formula; space group; method; remark; result
Ag3B5O9; P-6m2; r2SCAN; -; total spin moment per formula unit 0.00 μB
VZr2; P6/mmm, no. 191; r2SCAN; another spin order may be lower; total spin moment 1.34 μB per formula unit
Cs2MgNiCl6; P-3m1; r2SCAN+rVV10; -; magnetic moment 0.00 μB/formula unit
BaSnN2; P4/nmm, no. 129; r2SCAN; -; net magnetic moment 0.00 μB per formula unit